At the r2SCAN+rVV10 level, BaAg₂SnSe₄ [Ama2, no. 40] shows a hull distance of 12 meV atom⁻¹, an atomization energy per atom of 3.71 eV/atom, a ρ_calc of 5.72 g cm⁻³ and a heat of formation with spin-orbit effects included of -0.849 eV/atom. Measurements on BaAg2SnSe4 (orthorhombic, I222) find a density of 5.941 g/cm³ (X-ray density). At the HSE06 level, Ta₂TeSe₂ [C2/m, no. 12] shows a calculated E_g of 0.00 eV. At the r²SCAN level, Mg₆RhIr₂ [P-3m1, no. 164] shows a Drude plasma frequency of 4.84 eV, a √⟨v_F²⟩ of 6.82 ×10⁵ m/s, a resistivity–mean free path product (ρλ) of 15.0 ×10⁻¹⁶ Ω m², a min. plasma freq. of 4.14 eV, a maximum plasma frequency of 5.15 eV and a resistivity–mean free path product along the best axis of 13.6 ×10⁻¹⁶ Ω m². At the HISS level, Mg₃Y₃Zn₂Al(10-10) surface [P-62m, no. 189] (13.1 Å thick) shows a calculated E_g of 0.00 eV. At the r²SCAN level, Sr5Pb4 [Pnma] shows a total spin moment M_spin with spin–orbit coupling (SOC) of 0.15 μB per formula unit. According to r²SCAN, SiGe [P-6m2, no. 187] ((0001) biaxial strain, ε = +1%) has a volume per atom of 21.7 Å3/atom. At the r2SCAN+rVV10 level, C₂₀H₂₀CoN₂O₈ [P-1, no. 2] shows a bulk interlayer spacing of 4.21 Å and a shortest interlayer contact of 1.96 Å. At the r²SCAN level, Ba₅(AsO₄)₂(SO₄)S [Pm, no. 6] shows a compression modulus of 57 GPa. At the PBEsol level, Ba₂BO₃Br [P-3m1, no. 164] shows a direction-averaged optical dielectric constant of 3.357, a static refractive index n(0) averaged over directions of 1.832 and an optical anisotropy Δn (n_e − n_o) of -0.045. According to r²SCAN, Ca4RhAu2 [R-3m] has a Rh-site V_zz of 0.73 ×10²¹ V/m² and a rhodium electric field gradient (EFG) asymmetry parameter of 0.00. According to r²SCAN, Ba₂Zn₂Al [C2/m, no. 12] has an avg. Bader vol. (Ba) of 32.9 Å³, an avg. Bader vol. (Zn) of 32.6 Å³ and an avg. Bader vol. (Al) of 24.4 Å³. At the LAK level, ScBi (scandium bismuthide) [P6₃/mmc, no. 194] (remark: doubtful: it includes the strain energy of another functional's geometry) shows an E_form of -0.60 eV/atom. At the r2SCAN+D3(BJ) level, Sb substituting for Si in Ba₂CuSi₂O₇ [P-42₁m, no. 113] (1-in-8 replacement) shows a substitution energy E_sub of 6.23 eV. At the r²SCAN level, La₂CoAuC [P4/mmm, no. 123] shows a G of 39.0 GPa, a Young's modulus E of 103 GPa, a Poisson's ratio σ of 0.32, a ρ_calc of 8.56 g cm⁻³, a K of 92.2 GPa and a universal elastic anisotropy index of 1.8. At the r2SCAN + spin-orbit coupling level, Sr₂PdHfO₆ [Fm-3m, no. 225] shows a valence-band spin splitting Δ_v of 0.00 meV, a VB spin-splitting coefficient α of 0.00 eV Å, a magnitude of the conduction-band spin splitting of 0.00 meV and a k-linear conduction-band spin-splitting coefficient of 0.00 eV Å. According to HSE06, GaAlNAs(1 0 0) surface [Pmn2₁, no. 31] (6.9 Å thick) has a surface ionisation energy of 5.59 eV. At the r2SCAN+rVV10 with HSE06 band edges level, the 2D heterostructure phosphorene/MoSi₂N₄ shows a conduction band offset (phosphorene relative to MoSi₂N₄) of -0.232 eV. According to r²SCAN, Sc₃Pd₂AuIn₃ [P-62m, no. 189] has a N(E_F) including spin-orbit coupling of 0.40 per eV per atom. At the HISS level, Lu substituting for Y in La₃YSb₄ [Cmmm, no. 65] (1-in-4 replacement) shows a density of states within about 0.4 eV of the Fermi energy of 0.071 states/eV per atom. According to r2SCAN+rVV10, Cu₂MoSe₄ [P-42m, no. 111] has an average electron effective mass of 1.10 m₀. At the r2SCAN+U level, Cs₂TlUBr₆ [Pmmn, no. 59] shows a hull distance of 34 meV atom⁻¹ and a ρ_calc of 4.32 g cm⁻³. According to r2SCAN+rVV10, a rhombohedral B(10-11)/rhombohedral MoS₂(0001) junction has an ideal work of separation of 1.16 J m-2, a d_min (film–substrate) of 1.93 Å and an interface dipole of -0.02 eV. According to r2SCAN + spin-orbit coupling, electrons in ZrS2 [R-3m] (remark: The undoped crystal's own electrons and holes change the coefficient by 10 μV/K or more up to 10¹⁸ per cm³ at 900 K, and the second set's often at heavier doping and lower temperature too. Those values hang on the gap, and on giving electrons and holes the same relaxation time. r2SCAN usually makes a gap too narrow. HSE06 gives these bands a gap of 1.62 eV) has a maximum power factor per unit relaxation time (PF/τ) at 300 K of 15 ×10¹⁰ W/(m K² s), a maximum power factor per unit relaxation time (PF/τ) at 600 K of 40 ×10¹⁰ W/(m K² s) and a maximum power factor per unit relaxation time (PF/τ) at 900 K of 75 ×10¹⁰ W/(m K² s). At the r²SCAN level, SrCaCu₂Sb₂ [P-3m1, no. 164] shows a CIE L* of 78, a CIELAB red-green coordinate a* of -4, a color parameter b* of 1 and a C* (CIELAB color) of 4. According to r2SCAN+rVV10 with HSE06 band edges, P6422 TaSi2(10-10) on Pmn21 Cu2HgSiS4(110) (remark: this method failed a lab check: a barrier's change between two metals on one substrate) has a Schottky barrier Φ_n of 0.67 eV and a Schottky barrier Φ_p of 0.97 eV. At the r2SCAN+rVV10 level, C₄H₈CdCl₂N₈ [P2₁/c, no. 14] shows a Cd-site V_zz of -5.56 ×10²¹ V/m², a cadmium electric field gradient (EFG) asymmetry parameter of 0.20, a Cl-site V_zz of -6.38 ×10²¹ V/m², a chlorine electric field gradient (EFG) asymmetry parameter of 0.29, a Cl quadrupolar coupling magnitude of 12.6 MHz and a highest Cl NQR frequency of 6.39 MHz. According to r2SCAN+D4, tetragonal magnesium fluoride (Pnnm before geometry optimization) has a calculated E_g of 8.11 eV. In experiments on MgF2 (P42/mnm), the band gap is 12.0 eV. At the r²SCAN level, Ba₂Pd₃Al₉ [C2/c, no. 15] shows a Ba-site V_zz of 2.40 ×10²¹ V/m², a barium electric field gradient (EFG) asymmetry parameter of 0.26, a Ba quadrupolar coupling magnitude of 13.7 MHz and a highest Ba NQR frequency of 6.93 MHz. At the r2SCAN+rVV10 level, Hg2HfCl5 [P-1] shows a volume per atom of 27.9 Å3/atom. According to r²SCAN, Y₃Mg [P4/mmm, no. 123] has a magnetic polarization J of 0.066 T and an electron spin polarisation at ε_F of 7 %. At the r2SCAN+rVV10 level, α-bismuth shows a mean Bader effective charge Q_B of Bi of 0.00 e. According to r²SCAN, a neutral Mg vacancy in Mg₂Rh₅AlB₂ [P4/mbm, no. 127] (Mg-rich growth conditions) has a formation energy before relaxation of 3.22 eV and a total magnetic moment change ΔM of 0.0 Bohr magnetons.